HSEsol run on Zn8Cd16TeSe16S7 [Pm, #6] finished: volume of the unit cell (Z = 1) = 1205 Å³
DFT-r2SCAN run on Th2UAl4 [Immm] finished: volume of the unit cell (14 atoms) = 353.4 Å³